formula  symmetry  method  total magnetic moment [μB per formula unit]
Nb$_{2}$Mg$_{3}$O$_{8}$  No. 166  PBE  0.00
Zr2TaFe8Al  R3m  r2SCAN  15.27
Gd3YSbAs3  Pm-3m  r2SCAN  0.00
Cd$_{3}$Ba$_{4}$Na  No. 123  r2SCAN  0.00
VAt$_{3}$  No. 193  r2SCAN+rVV10  2.0
HfTl$_{2}$F$_{6}$  No. 164  r2SCAN0  0.00
CrKSe$_{2}$  No. 227  r2SCAN+rVV10  3.0
indium disilicate  No. 62  r2SCANh  0.00
PtThC$_{6}$  No. 164  r2SCAN  0.00
MnZrB$_{4}$  No. 191  r2SCAN  0.00
Ga$_{7}$Y$_{2}$  No. 164  r2SCAN  0.00
orthorhombic Ti2ScLiN4  Ccc2  HSE06  0.00
olivine-type SnCa$_{2}$S$_{4}$  -  r2SCAN  0.00
MgIrSb  F-43m  r2SCAN  0.00
Ge2SeS  P21/m  HSE06+D3  0.00
HfCuTlSe$_{3}$  No. 63  r2SCAN  0.00